Calculated properties

At the r2SCAN level, a random alloy of Zr5Si2.25Ir0.75 in P63/mcm shows an E_form of -0.80 eV/atom.

According to r2SCAN, cubic spinel CdIn2O4 has an E_form of -1.70 eV/atom.

According to r2SCAN, Br5 Cl1 Cs6 in P-62m has an E_form of -2.11 eV/atom.

According to r2SCAN, Sr2VO4F in C2/c has an E_form of -3.33 eV/atom.